Calculated properties

1. Tc5Si3 [Pbam, orthorhombic]: DFT-r2SCAN unit cell volume (16 atoms) 212.8 Å³
2. TiNi2 [Fd-3m, cubic]: DFT-HSE06 unit-cell volume 292.5 Å³, number of formula units Z 8
3. Sc6Zn2Al3In [I4mm, tetragonal]: DFT-PBEsol cell volume 456.1 Å³, number of formula units Z 2
4. NiCu3 [Pmmm, orthorhombic]: MEAM (force field) unit cell volume (Z = 1) 46.28 Å³
5. Y2Rh2In [Immm]: DFT-r2SCAN cell volume (Z = 2) 212.6 Å³
6. BiHg2F5 [Amm2, orthorhombic]: optB86b-vdW unit cell volume (Z = 2) 274.4 Å³, volume per atom 17.15 Å³
7. Na2HgSiSe4 [I-42m, tetragonal]: DFT-HSE06 volume of the unit cell (Z = 2) 452.6 Å³
8. KAlO2 [Pna2_1, orthorhombic]: DFT-r2SCAN unit cell volume (Z = 4) 232.5 Å³
9. MgPtAgGa [F-43m, cubic]: DFT-PBEsol conventional cell volume 249.5 Å³, number of formula units Z 4, volume per atom 15.59 Å³
10. H4AlNF4 [I4/mcm, tetragonal]: PBE+D3(BJ) unit cell volume 333.5 Å³, number of atoms in the cell 40
11. RbAg3F6 [Cmmm, orthorhombic]: DFT (LDA) unit cell volume (Z = 2) 315.9 Å³
12. L12 TiPd3: rVV10 unit cell volume 61.72 Å³, number of formula units Z 1
13. Co5Al4Si [P4/mmm]: AM05 unit cell volume (Z = 1) 110.5 Å³
14. Cr(BF4)F [P2/c]: r2SCAN+rVV10 unit cell volume 163.0 Å³, number of atoms in the cell 14
15. Pb3SnS4 [R-3m, rhombohedral]: BEEF-vdW unit cell volume (hexagonal axes) 654.6 Å³, number of atoms in the cell 24
16. ScNi2Zn [P4/mmm, tetragonal]: DFT-PBEsol unit cell volume 53.21 Å³, number of atoms in the cell 4, volume per atom 13.30 Å³
17. In3BP4 [P-43m, cubic]: PET-OMAD-S (machine-learned potential) unit cell volume (8 atoms) 169.3 Å³
18. TaCuTe2 [P21/m]: PET-OMat-S (machine-learned potential) cell volume V 180.4 Å³, number of formula units Z 2, volume per atom 22.55 Å³
19. β-CoAl: PET-OMat-S (machine-learned potential) unit-cell volume 23.18 Å³, number of formula units Z 1, volume per atom 11.59 Å³
20. TiRh2In [Fm-3m, cubic]: DFT-HSE06 conventional cell volume 245.9 Å³, number of formula units Z 4
21. Na3ErBr6 [C2, monoclinic]: r2SCAN+rVV10 cell volume 594.2 Å³, number of formula units Z 2
22. In2TeSe2 [I4_1md, tetragonal]: r2SCAN+rVV10 cell volume V (Z = 4) 678.0 Å³, volume per atom 33.90 Å³
23. La2HfZrO7 [Cm]: MACE-MPA-0 (machine-learned potential) unit-cell volume 407.8 Å³, number of formula units Z 2
24. ScRu3Ge [P2_1/m, monoclinic]: DFT-r2SCAN volume of the unit cell (Z = 2) 155.9 Å³, volume per atom 15.59 Å³
25. ZnBe3Te4 [P-43m, cubic]: DFT-r2SCAN volume of the unit cell (8 atoms) 193.0 Å³
26. NaInSi2O6 pyroxene: DFT-HSE06 unit cell volume 469.0 Å³, number of atoms in the cell 40, volume per atom 11.72 Å³
27. Sr2Ca2Fe9O17 [C2]: PBE+U conventional cell volume 754.8 Å³, number of formula units Z 2
28. NbS2F2 [P-1, triclinic]: PET-MAD-S 1.6+D3(BJ) (machine-learned potential) unit-cell volume (Z = 2) 163.6 Å³
29. Co7MnNi2 [P3m1, trigonal]: DFT-r2SCAN conventional cell volume (Z = 1) 109.9 Å³
30. Na3Ge3AsP2 [R3m, rhombohedral]: DFT-r2SCAN unit cell volume (hexagonal axes, Z = 3) 609.1 Å³
31. Li3PS4 [Cm]: DFT-r2SCAN conventional cell volume (16 atoms) 317.9 Å³
32. NbMoRuC [P-6m2, hexagonal]: DFT-r2SCAN cell volume V 106.5 Å³, number of atoms in the cell 8